| formula | space group | case | method | result |
|---|---|---|---|---|
| Ti3Ag3Au | Cmmm | -1.6% biaxial strain in the (010) plane | PBEsol | density of states within about 0.4 eV of the Fermi energy 0.618 states/eV per atom; spin polarization near the Fermi level 8.28 %; highest spin magnetic moment among all atomic sites 0.510 Bohr magnetons; ΔE vs. the undeformed cell 4.625 meV per atom; average in-plane stress (tensile positive) -2.674 GPa |
| PdPt3Se8 | R-3 | - | optB88-vdW | density of states within about 0.4 eV of the Fermi energy 0.623 states/eV per atom |